Calculations on MgNiAg4Si2S8 (Amm2) with PET-OMat-S (machine-learned potential) yield an incompressibility of 54 GPa. With r2SCAN, we obtain for La8Hf15NbIr16 (P-4m2) an incompressibility of 139 GPa. With r2SCAN, we obtain for NbPd15B8 (Cm) an incompressibility of 184 GPa. With r2SCAN, we obtain for SrZnSi (P6_3/mmc) an incompressibility of 55 GPa. Calculations on corundum-type Ti2O3 with MS2 yield an incompressibility of 228 GPa. Experiment gives it a bulk modulus of 207.6 GPa (adiabatic). With r2SCAN, we obtain for Be2Nb2O7 (P-1) an incompressibility of 170 GPa. With r2SCAN, we obtain for La3Fe2Ga9 (Immm) an incompressibility of 75 GPa. With LDA, we obtain for helvine (Be3Mn4Si3O12S) an incompressibility of 126 GPa. Measurements on it find a bulk modulus of 111 GPa (helvite, single crystal, single-crystal compression).